crystal; symmetry; case; method; remark; magnetic moment [μB/atom]
As2 Mn2 Sr1; P-3m1, no. 164; -; rev-vdW-DF2; in its own antiferromagnetic order; 0.00
Al2 Ga1 Ni2; P-3m1, no. 164; -; r2SCAN; -; 0.00
P2 Pb1 S6; Fdd2, no. 43; -; r2SCAN+rVV10; -; 0.00
Ni1 O6 Sb2 Sr1; R3, no. 146; lattice fixed to that of SrPdSb2O6; PBEsol; -; 0.20
Au5 Ba2 Zn3; Ibam, no. 72; -; r2SCAN; -; 0.00
Mg11V6O26; P-1; -; r2SCAN+U; -; 0.00
CH2CoO3; R-3, no. 148; -; r2SCAN+U+rVV10; -; 0.14
ZrNiSn; P-62m; -; r2SCAN; -; 0.00
Al1 As2 In1; Pna2_1, no. 33; -; r2SCAN; -; 0.00
Co1 Ni2 Pd1; P4/mmm, no. 123; -; r2SCAN; -; 0.91
CaFe2O4-type BaDy2O4; -; -; r2SCAN0; 4f moments left out; 0.00
Ce1 Rb1 Rh1 S3; P2_1/m, no. 11; -; r2SCAN+rVV10; -; 0.00
Sc1 Si1 V1; P4/nmm, no. 129; -; PBEsol; -; 0.12
Cs2 Np1 S4 U1; P2/m, no. 10; -; r2SCAN+rVV10; -; 0.00
KWCl6; C2/c; -; r2SCAN+U+rVV10; -; 0.00
Pa2BrCl8; C2/m; -; r2SCAN+rVV10; -; 0.09
O12 P3 Ti2 V1; R3c, no. 161; -; r2SCAN+U; the magnetic order is undecided; 0.00
V2NiGe; P21/m; -; r2SCAN; -; 0.00
BiCuVO6; P21/m; -; r2SCAN+rVV10; -; 0.00
Ca4 N1 Sb2; I4/mmm, no. 139; -; r2SCAN+rVV10; -; 0.00
Cs1 S2 Tb1; R-3m, no. 166; -; SCAN+rVV10; -; 1.50
Be3 Mn4 S6 Se1; R3m, no. 160; -; PBEsol; -; 1.32
Ba1 Co1 La1 Mg2; P4/mmm, no. 123; -; r2SCAN; -; 0.00
olivine LiNiPO4; -; -; PBE+D3; "D3 may have made this false; in its own antiferromagnetic order"; 0.00